Calculated properties

Within DFT (r2SCAN), ZrNbZn4 (F-43m) (remark: metallic, and in good metals electrons carry most of the heat) is found to have a ratio of bulk modulus to shear modulus of 1.72, a longitudinal speed of sound of 5.44 km/s, a transverse sound velocity of 3.11 km/s, an average sound speed v_avg of 3.46 km/s, a characteristic Debye temperature Θ of 411 K and a κL,min of 1.0 W/(m·K).

Within r2SCAN+U, Gd₃MoO₇ (Pnma) is found to have a ratio of bulk modulus to shear modulus of 1.99, a longitudinal speed of sound of 5.52 km/s, a transverse sound velocity of 3.03 km/s, an average sound speed v_avg of 3.38 km/s, a characteristic Debye temperature Θ of 422 K and a κL,min of 1.1 W/(m·K).